orthorhombic Hg2ZnBr6 (C222) / r2SCAN+rVV10 / conventional cell volume (18 atoms) 568.3 Å³ / volume per atom 31.57 Å³